{"compound": "Ti6InSn2", "space_group": "P-62m", "method": "r2SCAN", "cell volume (9 atoms) [Å³]": 170.9, "volume per atom [Å³]": 18.98}